* WTmSr$_2$O$_6$ in No. 12: HSE06 (remark: 4f moments left out) max. abs. magnetic moment per W atom (within atomic spheres) 0.41 Bohr magnetons
* Cd$_2$CaAs$_2$(10$\bar{1}$2) surface in No. 164: r²SCAN surface energy σ 0.65 J/m²
* CrMnAsO$_6$ in No. 102: r2SCAN+U mean atomic volume 9.4 Å^3/atom
* V4TcO8 in R3m: r²SCAN bulk modulus K 154 GPa
* AlMgBO$_4$ in No. 62, electrons as charge carriers: HSE06 with spin–orbit coupling Seebeck coefficient α for a doping density of 1e+18/cm³ at room temperature -394 μV K⁻¹, Seebeck coefficient α for a doping density of 1e+19/cm³ at room temperature -205 μV K⁻¹, Seebeck coefficient α for a doping density of 1e+20/cm³ at room temperature -63 μV K⁻¹
* ordered Mg$_{0.5}$Cd$_{0.5}$S in No. 160, at 3 GPa: TASK computed band gap 3.67 eV
* CoNb in No. 166: r²SCAN μ$_{0M}$ 0.094 T, degree of spin polarisation at the Fermi energy -4 %
* Pt$_6$Ni$_2$LaCaB$_2$ in No. 65: r²SCAN magnetic moment 0.00 Bohr magnetons per atom
* NbFeS$_5$ in No. 11: r2SCAN+rVV10 iron 3d occupation number per atom 6.2, iron 3d band centre (filled states only, Fermi level at zero) -4.14 eV, niobium 4d occupation number per atom 3.9, sulfur 3p occupation number per atom 4.4, sulfur 3p band centre (filled states only, Fermi level at zero) -3.67 eV
* Mg$_2$La$_6$ON in No. 225: r2SCAN+rVV10 volume-normalized absorption cross section of a small nanosphere in water (400–700 nm) 28 μm²/μm³, volume-normalized absorption cross section of a small nanosphere in water (700–1350 nm) 6.5 μm²/μm³
* K$_3$AsS$_3$ (potassium thioarsenite) in No. 198: r2SCAN+rVV10 arsenic electric field gradient (V$_{zz}$) -18.6 ×10²¹ V/m², η$_Q$(As) 0.00, absolute value of the nuclear quadrupole coupling constant of arsenic 140 MHz, highest As NQR frequency 69.9 MHz, sulfur electric field gradient (V$_{zz}$) 17.1 ×10²¹ V/m², η$_Q$(S) 0.10
* InCa$_3$NSb$_2$ in No. 71: MACE-MPA-0 (machine-learned potential) mean atomic volume 25.1 Å^3/atom
* MnLaO$_4$ in No. 141: HSE06 computed direct band gap 3.22 eV
* LiAu$_6$Mn in No. 12, at the lattice parameters of MnAu$_6$Zn: PBEsol+DMFT largest paramagnetic-state d-shell local moment at long times 3.886 Bohr magnetons, highest instantaneous on-site magnetic moment of the d electrons 3.966 Bohr magnetons
* LaCF(100) surface in No. 12, F termination above La: r²SCAN surface energy σ 1.16 J/m²
* PdTeO$_4$ in No. 14: r²SCAN bulk modulus K 163 GPa
* monoclinic zirconium(IV) oxide in No. 14, defect pair of Ga on the Zr site and Sc on the Zr site ($\mathrm{Ga_{Zr}}$–$\mathrm{Sc_{Zr}}$): HSE06 binding energy (positive = bound) for ($\mathrm{Ga_{Zr}}$–$\mathrm{Sc_{Zr}}$)′′ formed from $\mathrm{Ga_{Zr}}$′ + $\mathrm{Sc_{Zr}}$′ -0.09 eV
* ordered Hg$_{0.2}$Cd$_{0.8}$O in No. 87: HSE06 computed band gap 0.00 eV
* ZnCd$_2$S$_3$ in No. 44, Er on the Cd site ($\mathrm{Er_{Cd}}$): r2SCAN with HSE06 band edges (remark: 4f levels left out) E(0/+1) - E$_{VBM}$ 2.34 eV, E$_{CBM}$ - E(0/+1) 0.03 eV
* V$_2$Ta$_3$AgO$_{13}$ in No. 167: r²SCAN crystal density 6.78 g/cm³, formation energy with respect to competing phases 67 meV/atom, E$_{coh}$ per atom 6.46 eV atom⁻¹
* CaNi$_2$P$_4$O$_{14}$ in No. 1: r2SCAN+U elastic modulus c$_{24}$ -6.1 GPa, elastic modulus c$_{25}$ 6.2 GPa, elastic modulus c$_{26}$ 11.5 GPa, elastic modulus c$_{34}$ -8.8 GPa, elastic modulus c$_{35}$ -11.2 GPa, elastic modulus c$_{36}$ -8.2 GPa
* In$_2$Si$_2$O$_7$ (indium pyrosilicate) in No. 12, electrons as charge carriers: HSE06 with spin–orbit coupling Seebeck coefficient α for a doping density of 1e+18/cm³ at 600 K -461 μV K⁻¹, Seebeck coefficient α for a doping density of 1e+19/cm³ at 600 K -266 μV K⁻¹, Seebeck coefficient α for a doping density of 1e+20/cm³ at 600 K -102 μV K⁻¹
* Mn$_2$Sr$_3$O$_6$ in No. 139, evaluated at temperature T = 300 K: r2SCAN+U third-order anharmonic force in classically sampled thermal configurations as a percent of the harmonic force 15, percentage share of four-phonon interactions in the scattering of heat-conducting phonons 8, percentage of κ$_{lat}$ carried by phonon coherences 6
* Bi$_4$Sr$_{10}$O$_3$ in No. 139: r2SCAN+rVV10 shear elastic modulus 21.9 GPa, Young's modulus 55.5 GPa, transverse contraction ratio 0.27, crystal density 5.94 g/cm³, K 38.1 GPa, universal anisotropy index A^U 0.92